First-principles data

r2SCAN+rVV10 predicts that Ba2ScAg3Sb4 [P-4m2] has a total magnetic moment per atom of 0.0 Bohr magnetons per atom.
r2SCAN+rVV10 gives Mg₂P₂O₇ [P4₂/ncm, no. 138] a total magnetic moment per atom of 0.0 Bohr magnetons per atom.
r2SCAN gives RuCo₂ScC [P4/mmm, no. 123] a total magnetic moment per atom of 0.0 Bohr magnetons per atom.
r2SCAN predicts that Sr₄N₂F₅ [Immm, no. 71] has a total magnetic moment per atom of 0.1 Bohr magnetons per atom.
vdW-DF-cx gives Mn₂CaO₄ marokite (remark: in its own antiferromagnetic order) a total magnetic moment per atom of 0.0 Bohr magnetons per atom.
As measured, unstrained Mn3Ge (D0_22, I4/mmm) has a saturation moment per atom of 0.23 μB (298 K, composition Mn3.4Ge). LAK predicts that L12 Mn₃Ge [Pm3̄m, no. 221] (+2% biaxial strain in the (001) plane, other dimensions held) has a total magnetic moment per atom of 3.0 Bohr magnetons per atom.
r2SCAN predicts that Sc2MgHf2 [R-3m] has a total magnetic moment per atom of 0.0 Bohr magnetons per atom.
r2SCAN predicts that AlRhNiZr [F4̄3m, no. 216] has a total magnetic moment per atom of 0.0 Bohr magnetons per atom.
r2SCAN predicts that ZnCu₆Si [P6̄m2, no. 187] has a total magnetic moment per atom of 0.0 Bohr magnetons per atom.
PBEsol predicts that the (110) surface of Co8Si [I4/mmm] (10.4 Å film) has a total magnetic moment per atom of 1.3 Bohr magnetons per atom.
rev-vdW-DF2 predicts that LiNO3 [R-3c] has a total magnetic moment per atom of 0.0 Bohr magnetons per atom.
r2SCAN+rVV10 gives beta-Y₂Si₂O₇ a total magnetic moment per atom of 0.0 Bohr magnetons per atom.
PBEsol predicts that CoRu₂W [R3̄m, no. 166] (on the lattice of WMo2Co) has a total magnetic moment per atom of 0.5 Bohr magnetons per atom.
r2SCAN predicts that NaNi4As3 [P4/mmm] has a total magnetic moment per atom of 0.0 Bohr magnetons per atom.
r2SCAN gives PdGd₂Si₃ [P6/mmm, no. 191] a total magnetic moment per atom of 1.2 Bohr magnetons per atom.
r2SCAN predicts that Fe₈WHf₃ [R3m, no. 160] has a total magnetic moment per atom of 1.4 Bohr magnetons per atom.
r2SCAN gives In₂Ba₁₃ [P1̄, no. 2] a total magnetic moment per atom of 0.0 Bohr magnetons per atom.
r2SCAN gives Ir₆Ca₄O₁₉ [I23, no. 197] a total magnetic moment per atom of 0.0 Bohr magnetons per atom.
r2SCAN predicts that Na2SrPuO4 [P2/m] has a total magnetic moment per atom of 0.0 Bohr magnetons per atom.
r2SCAN gives Pa₈LiS₁₇ [C2/m, no. 12] a total magnetic moment per atom of 0.3 Bohr magnetons per atom.
r2SCAN+U gives FeAsO4 [Cmmm] a total magnetic moment per atom of 0.0 Bohr magnetons per atom.
r2SCAN+U gives Ca2GeV2O8 [C2/m] (remark: the magnetic order is undecided) a total magnetic moment per atom of 0.2 Bohr magnetons per atom.
r2SCAN+rVV10 gives MnZn₄Te₅ [P3m1, no. 156] a total magnetic moment per atom of 0.0 Bohr magnetons per atom.
r2SCAN predicts that PdFe₃Sb₈ [P2/m, no. 10] has a total magnetic moment per atom of 0.0 Bohr magnetons per atom.
r2SCAN predicts that NpRb₄F₁₀ [I4/m, no. 87] has a total magnetic moment per atom of 0.0 Bohr magnetons per atom.
OFR2 predicts that Ba2MnIn2O6 [R-3m] has a total magnetic moment per atom of 0.3 Bohr magnetons per atom.
r2SCAN+rVV10 gives PbCa₂O₄ [Pbam, no. 55] a total magnetic moment per atom of 0.0 Bohr magnetons per atom.
r2SCAN+U predicts that Mo₂Ac₅O₁₂ [C2/m, no. 12] has a total magnetic moment per atom of 0.0 Bohr magnetons per atom.
PBEsol+SOC predicts that Pt₄CoGe₃ [I4/mmm, no. 139] has a total magnetic moment per atom of 0.0 Bohr magnetons per atom.
r2SCAN+U+rVV10 gives ordered Cs₀.₅Rb₀.₅FeI₄ [C2/m, no. 12] a total magnetic moment per atom of 0.0 Bohr magnetons per atom.
r2SCAN+rVV10 predicts that CuInSiSe4 [I-4] has a total magnetic moment per atom of 0.0 Bohr magnetons per atom.
r2SCAN predicts that AlNi₆Co [P4/mmm, no. 123] has a total magnetic moment per atom of 0.7 Bohr magnetons per atom.